Computed values

DFT-PBEsol run on chalcopyrite AgGaS2, -0.75% [001] uniaxial strain finished: softest optical mode frequency at q = 0 (negative if unstable) = 34.10 cm^-1
r2SCAN+rVV10 run on film of PtSe2(0001) (P-3m1) on SrV2O6(100) (Pnma) finished: shortest interfacial contact distance = 2.90 Å, interface dipole = -1.36 eV
DFT-r2SCAN run on La2HfO5 (C2/c, no. 15), at a temperature of 300 K finished: cutoff frequency for 50% of the phonon heat transport = 51 cm^-1, cutoff frequency for 90% of the phonon heat transport = 231 cm^-1
DFT-r2SCAN run on Ca3(AsO4)2 (R-3m) finished: 4s orbital population per As atom (occupied states) = 0.5, VBM-referenced center of mass of the occupied As 4s partial DOS = -7.70 eV, 4p orbital population per As atom (occupied states) = 1.2, VBM-referenced center of mass of the occupied As 4p partial DOS = -4.27 eV, 2p orbital population per O atom (occupied states) = 5.1, VBM-referenced center of mass of the occupied O 2p partial DOS = -1.93 eV
DFT-HSE06 run on Zr0.875Ti0.125O2 (P21/c, no. 14), random alloy finished: calculated Eg = 4.45 eV
DFT-r2SCAN run on Ni2Sn2Sb (P21/m, no. 11) finished: average Bader volume of Ni = 14.0 Å3, average Bader volume of Sn = 21.5 Å3, average Bader volume of Sb = 23.0 Å3
DFT-PBEsol run on CaMgO2 (Pmmn, no. 59) finished: V/N = 11.5 A^3/atom
DFT-HSE06 run on YMgScSe4 (Imma, no. 74) finished: high-frequency relative permittivity = 5.80, refraction index = 2.41, birefringence = 0.045, optical reflectivity at photon energies below Eg = 0.171, electronic polarizability αe = 26.9 Å³ per formula unit
r2SCAN+U shifted to the HSE06 gap run on RbCrV2O7 (P2/c, no. 13) finished: long-wavelength refractive index = 2.13, high-frequency relative permittivity = 4.55, 589 nm refractive index = 2.21, zero-frequency electronic birefringence Δn(0) = 0.182, birefringence at 589 nm = 0.212, νd = 18
r2SCAN+rVV10 and r2SCAN run on Ba5As2O2 (Ima2) finished: frequency of the most intense IR-active phonon = 227 cm^-1, integrated IR intensity (strongest peak) = 904 km/mol, total IR intensity = 4649 km/mol, highest longitudinal-optic (LO) polar mode frequency = 386 cm^-1
DFT-r2SCAN run on RbZn4AsP2 (P4/mmm, no. 123) finished: effective mass of conduction electrons within the a–b plane = 0.16 m₀, electron m* (∥ c) = 14 m₀
HSE06+BSE run on RbCdBiF6 (P312, no. 149) finished: binding energy E_bind of the lowest momentum-direct exciton = 1.966 eV, excitation energy of the lowest-lying bright excitonic state = 4.149 eV, n at 589 nm including e–h interaction = 1.681
r2SCAN+rVV10 run on film of GaSb(100) (F-43m) on CdSnAs2(100) (I-42d), fit 3 finished: shortest interfacial contact distance = 2.43 Å
r2SCAN+rVV10 run on Ag5PTe6 (C2/m, no. 12) finished: λ_dip (reflectance) = 720 nm, R at the reflectance dip = 53 %
DFT-r2SCAN run on Ta6Mn7 (R-3m, no. 166) finished: Ta 5d projected DOS at the Fermi level (states/eV per Ta atom) = 0.76, Mn 3d projected DOS at the Fermi level (states/eV per Mn atom) = 0.70
r2SCAN+U run on Sr3CoInO6 (R-3c, no. 167), at a temperature of 300 K finished: phonon frequency below which 50% of the heat is carried for a grain size of 100 nm = 89 cm^-1, phonon frequency below which 90% of the heat is carried for a grain size of 100 nm = 213 cm^-1
DFT-r2SCAN run on Pb(OH)2 (Cm, no. 8) finished: energy above hull (E_hull) = 62 meV/atom, cohesive energy per atom = 3.70 eV/atom, calculated density = 6.53 g/cm³, SOC-corrected formation energy = -1.008 eV/atom; vs measured: Pb(OH)2 (phase not stated): density = 5.69 g/cm³, formation enthalpy = -515.9 kJ/mol, or -1.069 eV/atom (298 K, precipitated)
DFT-r2SCAN run on Ca2MgAuN (P4/mmm, no. 123) finished: elastic stiffness c33 = 136.6 GPa, elastic stiffness c44 = 31.90 GPa, Hill-averaged Poisson ratio = 0.274, polycrystalline P-wave velocity = 4.660 km s⁻¹, polycrystalline transverse sound velocity = 2.598 km s⁻¹, θD^el = 318.2 K
DFT-r2SCAN run on MgPd3Al9 (C2/m) finished: Pd 4d projected DOS at the Fermi level (states/eV per Pd atom) = 0.13, Al 3p projected DOS at the Fermi level (states/eV per Al atom) = 0.19
DFT-PBEsol run on Ba4P2S (Cmce, no. 64) (remark: doubtful) finished: orientationally averaged electronic relative permittivity εr,∞ = 8.557, long-wavelength index of refraction (isotropic average) = 2.925
DFT-r2SCAN run on V5GaC2 (Immm, no. 71) finished: bulk modulus B0 = 230 GPa
DFT-r2SCAN run on CuAl (I41/amd, no. 141) finished: modulus of rigidity = 27.6 GPa, E = 77.1 GPa, Poisson ratio = 0.40, calculated density = 5.70 g/cm³, hydrostatic bulk modulus = 127 GPa, universal elastic anisotropy index = 1.4; vs measured: CuAl (body-centred orthorhombic): Young's modulus = 138 GPa; CuAl (η, C2/m): density = 5.31 g/cm³
DFT-r2SCAN run on CaLa2Mg (P4mm), on the lattice of CaLa2Zn finished: DOS near EF (about ±0.2 eV) = 1.087 states/eV per atom, ⟨vF⟩ = 3.113 10⁵ m/s, unscreened plasma energy averaged over polarisation directions = 3.742 eV, basal-plane Drude plasma energy ħω_p = 3.862 eV, ωp ∥ c = 3.488 eV, directionally averaged resistivity–mean free path product = 15.26 10⁻¹⁶ Ω m²
r2SCAN+rVV10 run on C10H10F6O (P-1) finished: average QTAIM charge of C = 0.46 e, average QTAIM charge of H = 0.06 e, average QTAIM charge of O = -1.19 e, average QTAIM charge of F = -0.67 e
mTASK run on YCuOS (P4/nmm, no. 129), at the lattice parameters of YCuOSe finished: calculated Eg = 2.49 eV
r2SCAN + SOC run on SrGaAlS4 (P4/nbm, no. 125), electrons finished: Seebeck coefficient (1e+18 cm⁻³ doping, 300 K) = -384 μV K⁻¹, Seebeck coefficient (1e+19 cm⁻³ doping, 300 K) = -195 μV K⁻¹, Seebeck coefficient (1e+20 cm⁻³ doping, 300 K) = -59 μV K⁻¹
r2SCAN with HSE06 band edges run on AgMoO2(PO4) (P21/c), F on O's site, site 4e at 0.04 0.16 0.76 finished: (0/+) thermodynamic transition level above the valence band edge = 2.04 eV, (0/+) thermodynamic transition level below the conduction band edge = 1.32 eV
r2SCAN+U run on Fe2TcO5 (P-3c1) finished: enthalpy of formation = -1.65 eV/atom
DFT-r2SCAN run on PbSb2O6 (P-31m) finished: 5p orbital population per Sb atom (occupied states) = 1.1, VBM-referenced center of mass of the occupied Sb 5p partial DOS = -5.04 eV, 2p orbital population per O atom (occupied states) = 5.0, VBM-referenced center of mass of the occupied O 2p partial DOS = -3.02 eV
DFT (LDA) run on Hf2CuGe4(061) surface (Cmcm, no. 63) finished: specific surface energy = 1.63 J m⁻²
r2SCAN+rVV10 run on C13H11IN2O4S (P-1, no. 2) finished: magnitude of e²qQ/h at the I site = 1784 MHz, highest ν_NQR(I) = 534 MHz
DFT-HSE06 run on La3In4Ge2 (C2/m) finished: enthalpy of formation = -0.68 eV/atom